Q: What does r2SCAN with HSE06 band edges give for Te on As's site in FeAs2 in Pnnm (in the growth that favours it most)?
A: The formation energy with Fermi level at valence band top (charge +1) is -0.13 eV.

Q: What does DFT-r2SCAN give for tetragonal BaSr₂CaNi in P4/mmm?
A: The permittivity at 633 nm (ε1) is -3.3 and the permittivity at 633 nm (ε2) is 9.2.

Task: estimate the DFT-HSE06 result for F_{O} in orthorhombic Ca₃SiO in Pnma (remark: further charges may be stable).
Answer: transition level above valence band (+1/0) 0.61 eV and transition level below conduction band (+1/0) 0.00 eV

Task: estimate the r2SCAN with HSE06 band edges result for F on O's site in SrO2 in C2/c (in equilibrium with the phases into which the crystal would decompose).
Answer: formation energy with Fermi level at valence band top (charge +1) 0.24 eV, formation energy with Fermi level at valence band top (charge 0) 1.32 eV and formation energy with Fermi level at valence band top (charge -1) 3.05 eV

Task: estimate the DFT-r2SCAN result for the Al_{Si}-Mg_{Si} associate in low quartz (SiO₂) (remark: the host may rearrange around Al_Si–Mg_Si(+1); the host may rearrange around Al_Si–Mg_Si(0)).
Answer: transition level above valence band (+1/0) 0.32 eV

Q: What does r2SCAN+rVV10 give for BaZnOTe in P63mc?
A: The rms displacement along one axis at 0 K (Ba) is 0.041 Å, the rms displacement along one axis at 0 K (Zn) is 0.049 Å, the rms displacement along one axis at 0 K (O) is 0.062 Å and the rms displacement along one axis at 0 K (Te) is 0.041 Å.

Q: What does DFT-r2SCAN give for orthorhombic SrY₄S₆ in Cmcm?
A: The daylight through a 10 nm film is 85 %, the width of hyperbolic range is 1.38 eV and the mean interband ε2 from 800 to 2500 nm is 4.3.

Task: estimate the r2SCAN+U result for trigonal RbCr(SO₄)₂ in P3̄ (T = 300 K).
Answer: frequency below which heat is carried (90%) 327 cm-1